Calculated properties

With rev-vdW-DF2, we obtain for LiTiSCl3 (space group P-3, No. 147) a ρ_calc of 2.63 g/cc and a signed distance to the hull of all other phases (positive above) of 6 meV/atom. With r2SCAN+rVV10, we obtain for YZnSn (space group P63/mmc, No. 194) a ρ_calc of 6.76 g/cc, a signed distance to the hull of all other phases (positive above) of 81 meV/atom, a cohesive energy per atom of 3.79 eV/atom and a DOS(E_F) of 0.42 per eV per atom. With r2SCAN, we obtain for BaMg2Sb2 (space group P-3m1) a ρ_calc of 4.38 g/cc, a signed distance to the hull of all other phases (positive above) of -112 meV/atom and a cohesive energy per atom of 3.08 eV/atom. In the lab, BaMg2Sb2 (P-3m1) shows a density of 4.47 g/cm³ (Al2CaSi2 type, X-ray density). Calculations on FePt4 (space group I4/m, No. 87) with r2SCAN yield a ρ_calc of 18.71 g/cc, a signed distance to the hull of all other phases (positive above) of 66 meV/atom, a cohesive energy per atom of 5.67 eV/atom and a DOS(E_F) of 0.99 per eV per atom. Calculations on CuAl2SiTe6 (space group I-4, No. 82) with r2SCAN+rVV10 yield a ρ_calc of 5.11 g/cc, a signed distance to the hull of all other phases (positive above) of 47 meV/atom and a cohesive energy per atom of 3.42 eV/atom. Calculations on Co3Ni (space group I4/mmm, No. 139) with r2SCAN yield a ρ_calc of 9.14 g/cc, a signed distance to the hull of all other phases (positive above) of 17 meV/atom, a cohesive energy per atom of 4.71 eV/atom and a DOS(E_F) of 0.67 per eV per atom. With r2SCAN, we obtain for GaAlBN3 (space group P21) a ρ_calc of 4.17 g/cc, a signed distance to the hull of all other phases (positive above) of 111 meV/atom and a cohesive energy per atom of 5.61 eV/atom. With r2SCAN, we obtain for NiPdSi (space group P4/nmm, No. 129) a ρ_calc of 8.51 g/cc, a cohesive energy per atom of 5.12 eV/atom and a DOS(E_F) of 0.134 per eV per atom. With r2SCAN+rVV10, we obtain for DyScSb (space group P4/nmm, No. 129) a ρ_calc of 7.23 g/cc, a signed distance to the hull of all other phases (positive above) of -62 meV/atom and a DOS(E_F) of 0.63 per eV per atom. Calculations on Ni2Al2O5 (space group C2/m, No. 12) with r2SCAN+U yield a ρ_calc of 4.95 g/cc and a signed distance to the hull of all other phases (positive above) of 39 meV/atom. Calculations on Sc5N4 (space group R-3m, No. 166) with r2SCAN yield a ρ_calc of 4.01 g/cc, a signed distance to the hull of all other phases (positive above) of 16 meV/atom, a cohesive energy per atom of 6.30 eV/atom and a DOS(E_F) of 0.28 per eV per atom. Calculations on a-Hf-Zr-La-Mg-O-N (cation ratio Hf:Zr:La:Mg = 38:29:21:12, N/(N+O) = 0.4) with r2SCAN+rVV10 (remark: a learned potential made the glass) yield a density d of 7.08 g/cc. Calculations on Sr2PtZn7 (space group P-4m2, No. 115) with r2SCAN yield a ρ_calc of 6.94 g/cc. Calculations on La32RuSb23 (space group I-4, No. 82) with PBEsol yield a ρ_calc of 7.00 g/cc, a signed distance to the hull of all other phases (positive above) of 10 meV/atom and a DOS(E_F) of 1.05 per eV per atom. Calculations on GeTeS (space group I212121, No. 24) with r2SCAN+rVV10 yield a ρ_calc of 4.41 g/cc, a signed distance to the hull of all other phases (positive above) of 36 meV/atom and a cohesive energy per atom of 3.40 eV/atom. Experimentally, GeTeS (α) has a density of 5.1 g/cm³. Calculations on CoNi2Si6 (space group C2/c, No. 15) with PBEsol yield a ρ_calc of 5.01 g/cc, a signed distance to the hull of all other phases (positive above) of -13 meV/atom and a DOS(E_F) of 0.12 per eV per atom. With r2SCAN, we obtain for Cr3PtN (space group P-4m2, No. 115) a ρ_calc of 9.80 g/cc, a signed distance to the hull of all other phases (positive above) of 18 meV/atom, a cohesive energy per atom of 4.70 eV/atom and a DOS(E_F) of 0.74 per eV per atom. Calculations on a-HfAlZrOx (Hf:Al:Zr = 51:36:13) with r2SCAN+rVV10 (remark: a learned potential made the glass) yield a density d of 7.06 g/cc. With r2SCAN+rVV10, we obtain for Sn3Se5 (space group P21/m, No. 11) a ρ_calc of 5.83 g/cc, a signed distance to the hull of all other phases (positive above) of 24 meV/atom, a cohesive energy per atom of 3.42 eV/atom and a DOS(E_F) of 0.26 per eV per atom. With r2SCAN, we obtain for Lu2Mn3Ru (space group P63/mmc, No. 194) a ρ_calc of 9.66 g/cc, a signed distance to the hull of all other phases (positive above) of -10 meV/atom, a cohesive energy per atom of 4.37 eV/atom and a DOS(E_F) of 0.94 per eV per atom. With r2SCAN+rVV10, we obtain for amorphous Hf89Al11 oxide (remark: a learned potential made the glass) a density d of 8.89 g/cc. Calculations on a-Si-B-Al-O-N (cation ratio Si:B:Al = 51:32:17, N/(N+O) = 0.09) with r2SCAN+rVV10 (remark: a learned potential made the glass) yield a volumetric mass density of 2.250 g/cc, an elastic modulus (E) of 66.242 GPa, a ⟨CN_cation⟩ of 3.661, an average bond length of 1.588 Å and a formation energy per atom of -2.648 eV/atom. With r2SCAN, we obtain for Mg4Mn4Fe3H22 (space group P-43m, No. 215) a ρ_calc of 3.38 g/cc and a cohesive energy per atom of 2.70 eV/atom. Calculations on WMo2O8 (space group P-3m1, No. 164) with r2SCAN yield a ρ_calc of 4.86 g/cc, a signed distance to the hull of all other phases (positive above) of 117 meV/atom, a cohesive energy per atom of 5.88 eV/atom and a DOS(E_F) of 0.24 per eV per atom.